DFT results

Q: What does r²SCAN give for Ca2Ga(CN2)2N in P21/m, No. 11?
A: The unit-cell volume is 1111 Å³ and the number of atoms in the cell is 80.

Q: What does r²SCAN+rVV10 give for BiAl2Te4 in P-4n2, No. 118?
A: The unit-cell volume is 986.2 Å³ and the number of atoms in the cell is 28.

Q: What does PET-OMat-S (machine-learned potential) give for RbCu4S3 in P4/mmm?
A: The unit-cell volume (Z = 1) is 146.1 Å³ and the volume per atom is 18.26 Å³.

Task: estimate the r²SCAN result for ThAu2 in P6/mmm, No. 191.
Answer: unit-cell volume 68.48 Å³ and number of atoms in the cell 3